r2SCAN predicts that TiV₂P (Cmcm) has a unit cell volume of 219.0 Å³ and a number of formula units Z of 4. r2SCAN gives hexagonal perovskite Ba₅Nb₄O₁₅ a conventional cell volume of 345.6 Å³ and a number of formula units Z of 1. PET-MAD-S 1.6+D3(BJ) (machine-learned potential) predicts that Be₂Zn₃CdSe₄Te₂ (P1) has a conventional cell volume of 275.9 Å³ and a number of formula units Z of 1. HISS gives ZnCo2Ga (Fm-3m) a unit cell volume (16 atoms) of 179.6 Å³.